When emplectite BiCuS2 is calculated with AMSET without the carriers' screening of phonons (r2SCAN's bands fitted to HSE06's, with spin-orbit coupling), the electron mobility at 600 K (AMSET) is 10 cm² V⁻¹ s⁻¹, the AMSET-calculated power factor (PF) at 600 K, maximised over electron concentration is 26.3 μW/(cm K²), the n-type Seebeck coefficient S (10¹⁹ cm⁻³, 600 K, AMSET) is -473 μV/K, the peak n-type ZT at 600 K with an assumed lattice thermal conductivity is 0.72, the second-best-axis μn at 600 K computed with AMSET is 10 cm² V⁻¹ s⁻¹ and the polar optical phonon scattering rate of electrons in the pure crystal at 600 K is 165.2 per ps.
We ran AMSET without the carriers' screening of phonons (r2SCAN's bands fitted to HSE06's, with spin-orbit coupling) on HgZnSnTe4 (I-4, no. 82) (temperature: 600, bands: hse06, carriers: electrons, doping: 19) and found that its electron mobility at 600 K (AMSET) is 39 cm² V⁻¹ s⁻¹, its second-best-axis μn at 600 K computed with AMSET is 48 cm² V⁻¹ s⁻¹, its ratio of POP to total scattering rate for electrons in the pristine crystal at T = 600 K is 96 %, its polar optical phonon scattering rate of electrons in the pure crystal at 600 K is 98.2 per ps, its AMSET-calculated mobility at 600 K for an electron concentration of 10¹⁹ cm⁻³ is 33 cm² V⁻¹ s⁻¹ and its n-type electrical conductivity from AMSET at a carrier density of 10¹⁹ cm⁻³ and T = 600 K is 53 S/cm.
We ran AMSET without the carriers' screening of phonons (r2SCAN's bands fitted to HSE06's, with spin-orbit coupling) on PdBr2 (Pnma) and found that its electron mobility at 600 K (AMSET) is 53 cm² V⁻¹ s⁻¹, its AMSET-calculated power factor (PF) at 600 K, maximised over electron concentration is 16.5 μW/(cm K²), its n-type Seebeck coefficient S (10¹⁹ cm⁻³, 600 K, AMSET) is -454 μV/K, its peak n-type ZT at 600 K with an assumed lattice thermal conductivity is 0.76, its second-best-axis μn at 600 K computed with AMSET is 56 cm² V⁻¹ s⁻¹ and its polar optical phonon scattering rate of electrons in the pure crystal at 600 K is 36.9 per ps.